Simulation summary

## NiCuTe (nickel copper telluride) (F-43m, cubic)
DFT (LDA) results
frequency of the lowest Γ-point optical mode (negative values denote imaginary frequencies): 126.8 1/cm

## γ-InSe (R3m), -1% uniaxial strain along [1-100]
HSE06+D3 results
frequency of the lowest Γ-point optical mode (negative values denote imaginary frequencies): 39.89 1/cm